Calculated properties

HSE06 predicts that an In dopant on an Al site in a-O0.625Al0.25Hf0.125 (mean over sites) (remark: this method missed its lab check; a learned potential made the glass; only 2 of 6 sites gave a value) has a vertical level above valence band (charge +1 to 0) of 2.47 eV, a vertical level below conduction band (charge +1 to 0) of 3.28 eV, a vertical level above valence band (charge 0 to +1) of -0.31 eV and a vertical level below conduction band (charge 0 to +1) of 6.05 eV.

HSE06 gives a Ta dopant on an Al site in a-Al0.5N0.5 (mean over sites) (remark: this method missed its lab check in oxides; a learned potential made the glass; only 3 of 6 sites gave a value) a vertical level above valence band (charge -1 to 0) of 2.25 eV and a vertical level below conduction band (charge -1 to 0) of 1.24 eV.